With r2SCAN, we obtain for Ni3Al5 (C2/c, no. 15) an unscreened Drude ħω_p of 4.51 eV, a smallest principal Drude plasma energy ħω_p of 4.00 eV, a lowest plasmon energy of 17.98 eV, a plasmonic quality factor −ε_1/ε_2 at 633 nm of 0.11, an absorptance averaged over the solar spectrum in the opaque limit of 39 % and a daylight transmittance of a 10 nm film of 18 %.
With r2SCAN, we obtain for YZn4Ga2 (Cmmm) an unscreened Drude ħω_p of 6.04 eV, a smallest principal Drude plasma energy ħω_p of 5.82 eV, a lowest plasmon energy of 13.76 eV, a plasmonic quality factor −ε_1/ε_2 at 633 nm of 0.04, an absorptance averaged over the solar spectrum in the opaque limit of 36 % and a daylight transmittance of a 10 nm film of 15 %.
Calculations on CaIrPt (Imma) with r2SCAN yield an unscreened Drude ħω_p of 4.23 eV, a smallest principal Drude plasma energy ħω_p of 3.83 eV, a plasmonic quality factor −ε_1/ε_2 at 633 nm of 0.52, an absorptance averaged over the solar spectrum in the opaque limit of 34 %, a daylight transmittance of a 10 nm film of 21 % and a hyperbolic bandwidth of 0.00 eV.
With r2SCAN, we obtain for MnAgZn2 (P4/mmm, no. 123) an unscreened Drude ħω_p of 5.92 eV, a lowest plasmon energy of 11.64 eV, a plasmonic quality factor −ε_1/ε_2 at 633 nm of 0.96, an absorptance averaged over the solar spectrum in the opaque limit of 29 %, a daylight transmittance of a 10 nm film of 33 % and a hyperbolic bandwidth of 0.00 eV.
With r2SCAN, we obtain for La5Ru2Sb (I4/mcm, no. 140) an unscreened Drude ħω_p of 2.33 eV, a smallest principal Drude plasma energy ħω_p of 2.16 eV, a lowest plasmon energy of 11.89 eV, an absorptance averaged over the solar spectrum in the opaque limit of 43 %, a daylight transmittance of a 10 nm film of 22 % and a hyperbolic bandwidth of 0.00 eV.
With r2SCAN, we obtain for AuSb2P (Pmm2, no. 25) an unscreened Drude ħω_p of 6.81 eV, a smallest principal Drude plasma energy ħω_p of 6.20 eV, a lowest plasmon energy of 15.50 eV, a plasmonic quality factor −ε_1/ε_2 at 633 nm of 0.53, an absorptance averaged over the solar spectrum in the opaque limit of 28 % and a daylight transmittance of a 10 nm film of 17 %.
Calculations on Sc2Fe3Ru (P63/mmc, no. 194) with r2SCAN yield an unscreened Drude ħω_p of 2.50 eV, a lowest plasmon energy of 9.43 eV, a plasmonic quality factor −ε_1/ε_2 at 633 nm of 0.14, an absorptance averaged over the solar spectrum in the opaque limit of 41 %, a daylight transmittance of a 10 nm film of 23 % and a hyperbolic bandwidth of 0.00 eV.
Calculations on Pd6Cu5Te (Immm, no. 71) with r2SCAN yield an unscreened Drude ħω_p of 4.16 eV, a smallest principal Drude plasma energy ħω_p of 3.50 eV, a plasmonic quality factor −ε_1/ε_2 at 633 nm of 0.42, an absorptance averaged over the solar spectrum in the opaque limit of 36 %, a daylight transmittance of a 10 nm film of 27 % and a hyperbolic bandwidth of 0.00 eV.
Calculations on BaIrZn2Al (P4/mmm, no. 123) with r2SCAN yield an unscreened Drude ħω_p of 3.06 eV, a smallest principal Drude plasma energy ħω_p of 2.89 eV, a lowest plasmon energy of 12.11 eV, an absorptance averaged over the solar spectrum in the opaque limit of 63 %, a daylight transmittance of a 10 nm film of 33 % and a hyperbolic bandwidth of 0.00 eV.
With r2SCAN, we obtain for CrMn (Pm-3m, no. 221) an unscreened Drude ħω_p of 5.18 eV, a lowest plasmon energy of 15.15 eV, an absorptance averaged over the solar spectrum in the opaque limit of 52 %, a daylight transmittance of a 10 nm film of 38 % and an average interband dielectric loss factor ε″ over the 800–2500 nm band of 7.7.
With r2SCAN, we obtain for LaAu2Zn (Cmcm, no. 63) an unscreened Drude ħω_p of 4.29 eV, a smallest principal Drude plasma energy ħω_p of 4.02 eV, a lowest plasmon energy of 10.04 eV, a plasmonic quality factor −ε_1/ε_2 at 633 nm of 0.72, an absorptance averaged over the solar spectrum in the opaque limit of 33 % and a daylight transmittance of a 10 nm film of 36 %.
Calculations on CaIrGe (P21/c, no. 14) with r2SCAN yield an unscreened Drude ħω_p of 2.55 eV, a smallest principal Drude plasma energy ħω_p of 1.88 eV, a lowest plasmon energy of 14.32 eV, an absorptance averaged over the solar spectrum in the opaque limit of 49 %, a daylight transmittance of a 10 nm film of 33 % and a hyperbolic bandwidth of 0.00 eV.
With r2SCAN, we obtain for MgNi (Pm-3m, no. 221) an unscreened Drude ħω_p of 6.12 eV, a lowest plasmon energy of 14.39 eV, a plasmonic quality factor −ε_1/ε_2 at 633 nm of 0.73, an absorptance averaged over the solar spectrum in the opaque limit of 34 %, a daylight transmittance of a 10 nm film of 38 % and an average interband dielectric loss factor ε″ over the 800–2500 nm band of 26.
Calculations on Sr2Cu3AgSn4 (P-4m2, no. 115) with r2SCAN yield an unscreened Drude ħω_p of 5.56 eV, a smallest principal Drude plasma energy ħω_p of 4.84 eV, a lowest plasmon energy of 11.80 eV, a plasmonic quality factor −ε_1/ε_2 at 633 nm of 0.97, an absorptance averaged over the solar spectrum in the opaque limit of 36 % and a daylight transmittance of a 10 nm film of 50 %.
Calculations on BaRh2Ga (R-3m, no. 166) with r2SCAN yield an unscreened Drude ħω_p of 3.82 eV, a smallest principal Drude plasma energy ħω_p of 1.69 eV, a lowest plasmon energy of 10.17 eV, an absorptance averaged over the solar spectrum in the opaque limit of 48 %, a daylight transmittance of a 10 nm film of 34 % and a hyperbolic bandwidth of 0.16 eV.
With r2SCAN, we obtain for ordered Zr0.5Ti0.5Sb0.5P0.5 (P63mc, no. 186) an unscreened Drude ħω_p of 2.30 eV, a smallest principal Drude plasma energy ħω_p of 2.15 eV, a lowest plasmon energy of 18.41 eV, an absorptance averaged over the solar spectrum in the opaque limit of 48 %, a daylight transmittance of a 10 nm film of 27 % and a hyperbolic bandwidth of 0.00 eV.
Calculations on inverse Heusler Fe2RuSi with r2SCAN yield an unscreened Drude ħω_p of 4.72 eV, a lowest plasmon energy of 20.78 eV, an absorptance averaged over the solar spectrum in the opaque limit of 44 %, a daylight transmittance of a 10 nm film of 14 % and an average interband dielectric loss factor ε″ over the 800–2500 nm band of 21.
With r2SCAN, we obtain for Ca2RuPdN (P4/mmm, no. 123) an unscreened Drude ħω_p of 5.48 eV, a smallest principal Drude plasma energy ħω_p of 4.78 eV, a lowest plasmon energy of 7.90 eV, a plasmonic quality factor −ε_1/ε_2 at 633 nm of 1.2, an absorptance averaged over the solar spectrum in the opaque limit of 32 % and a daylight transmittance of a 10 nm film of 48 %.
With r2SCAN, we obtain for Rh4CuGa5 (P4/mmm) an unscreened Drude ħω_p of 4.21 eV, a lowest plasmon energy of 19.22 eV, a plasmonic quality factor −ε_1/ε_2 at 633 nm of 0.07, an absorptance averaged over the solar spectrum in the opaque limit of 41 %, a daylight transmittance of a 10 nm film of 26 % and a hyperbolic bandwidth of 0.00 eV.
With r2SCAN, we obtain for Sc3PTe2 (C2/m) an unscreened Drude ħω_p of 3.01 eV, a smallest principal Drude plasma energy ħω_p of 2.15 eV, a lowest plasmon energy of 16.97 eV, an absorptance averaged over the solar spectrum in the opaque limit of 62 %, a daylight transmittance of a 10 nm film of 51 % and a hyperbolic bandwidth of 0.04 eV.
Calculations on Ba2CuAsP (Cmc21, no. 36) with r2SCAN+rVV10 yield an unscreened Drude ħω_p of 2.04 eV, a smallest principal Drude plasma energy ħω_p of 0.63 eV, a lowest plasmon energy of 9.45 eV, an absorptance averaged over the solar spectrum in the opaque limit of 67 %, a daylight transmittance of a 10 nm film of 53 % and a hyperbolic bandwidth of 0.44 eV.
With r2SCAN, we obtain for ordered Sr0.5Ca0.5 (P4/nmm, no. 129) an unscreened Drude ħω_p of 3.45 eV, a lowest plasmon energy of 4.26 eV, an optical transparency window width ΔE above the plasmon of 0.00 eV, a plasmonic quality factor −ε_1/ε_2 at 633 nm of 1.9, an absorptance averaged over the solar spectrum in the opaque limit of 28 % and a daylight transmittance of a 10 nm film of 65 %.
Calculations on Co2AuS4 (Fd-3m, no. 227) with r2SCAN yield an unscreened Drude ħω_p of 2.78 eV, a lowest plasmon energy of 0.85 eV, an optical transparency window width ΔE above the plasmon of 0.00 eV, an absorptance averaged over the solar spectrum in the opaque limit of 55 %, a daylight transmittance of a 10 nm film of 27 % and an average interband dielectric loss factor ε″ over the 800–2500 nm band of 11.
Calculations on Mg5Ga2Al (P63/mmc) with r2SCAN yield an unscreened Drude ħω_p of 4.82 eV, a smallest principal Drude plasma energy ħω_p of 3.88 eV, a lowest plasmon energy of 12.34 eV, a plasmonic quality factor −ε_1/ε_2 at 633 nm of 0.27, an absorptance averaged over the solar spectrum in the opaque limit of 28 % and a daylight transmittance of a 10 nm film of 9 %.
Calculations on Ba2PtZn6Al (R-3m, no. 166) with r2SCAN yield an unscreened Drude ħω_p of 2.91 eV, a lowest plasmon energy of 10.61 eV, a plasmonic quality factor −ε_1/ε_2 at 633 nm of 0.30, an absorptance averaged over the solar spectrum in the opaque limit of 39 %, a daylight transmittance of a 10 nm film of 26 % and a hyperbolic bandwidth of 0.00 eV.
With r2SCAN, we obtain for LaMgAuAl2 (Imm2) an unscreened Drude ħω_p of 4.39 eV, a smallest principal Drude plasma energy ħω_p of 4.22 eV, a lowest plasmon energy of 12.01 eV, a plasmonic quality factor −ε_1/ε_2 at 633 nm of 0.26, an absorptance averaged over the solar spectrum in the opaque limit of 40 % and a daylight transmittance of a 10 nm film of 24 %.
With r2SCAN, we obtain for Sr3RhC4 (C2/m, no. 12) an unscreened Drude ħω_p of 2.25 eV, a smallest principal Drude plasma energy ħω_p of 1.95 eV, a lowest plasmon energy of 12.75 eV, an absorptance averaged over the solar spectrum in the opaque limit of 70 %, a daylight transmittance of a 10 nm film of 51 % and a hyperbolic bandwidth of 0.00 eV.
Calculations on AgZnAl14 (Amm2, no. 38) with r2SCAN yield an unscreened Drude ħω_p of 7.84 eV, a smallest principal Drude plasma energy ħω_p of 7.55 eV, a lowest plasmon energy of 15.64 eV, a plasmonic quality factor −ε_1/ε_2 at 633 nm of 2.0, an absorptance averaged over the solar spectrum in the opaque limit of 11 % and a daylight transmittance of a 10 nm film of 8 %.
Calculations on Ta6MoIr (I4/mmm, no. 139) with r2SCAN yield an unscreened Drude ħω_p of 5.86 eV, a smallest principal Drude plasma energy ħω_p of 4.69 eV, a lowest plasmon energy of 23.20 eV, a plasmonic quality factor −ε_1/ε_2 at 633 nm of 0.04, an absorptance averaged over the solar spectrum in the opaque limit of 38 % and a daylight transmittance of a 10 nm film of 19 %.
With r2SCAN, we obtain for Zr4Ru3Pd (Pmmm, no. 47) an unscreened Drude ħω_p of 4.69 eV, a smallest principal Drude plasma energy ħω_p of 4.09 eV, a lowest plasmon energy of 11.62 eV, an absorptance averaged over the solar spectrum in the opaque limit of 43 %, a daylight transmittance of a 10 nm film of 27 % and a hyperbolic bandwidth of 0.00 eV.
With r2SCAN, we obtain for ScRh6Ir (P4/mmm, no. 123) an unscreened Drude ħω_p of 5.46 eV, a lowest plasmon energy of 9.50 eV, a plasmonic quality factor −ε_1/ε_2 at 633 nm of 0.71, an absorptance averaged over the solar spectrum in the opaque limit of 24 %, a daylight transmittance of a 10 nm film of 12 % and a hyperbolic bandwidth of 0.00 eV.
Calculations on ScTiPd4 (Cmcm, no. 63) with r2SCAN yield an unscreened Drude ħω_p of 3.19 eV, a smallest principal Drude plasma energy ħω_p of 2.21 eV, a lowest plasmon energy of 10.35 eV, an absorptance averaged over the solar spectrum in the opaque limit of 45 %, a daylight transmittance of a 10 nm film of 21 % and a hyperbolic bandwidth of 0.00 eV.